Simulation summary

## Ba2Mg6Zn (C2/m, No. 12)
DFT (r2SCAN) results
density of states at the Fermi energy: 0.63 per eV per atom

## Y5Pd2Ga4 (Pbam, No. 55)
DFT (r2SCAN) results
density of states at the Fermi energy: 0.56 per eV per atom

## Sr5Bi3 (P63/mcm, No. 193)
r2SCAN+rVV10 results
density of states at the Fermi energy: 0.053 per eV per atom

## Mg3Au4Ga7 (C2/m, No. 12)
DFT (r2SCAN) results
density of states at the Fermi energy: 0.29 per eV per atom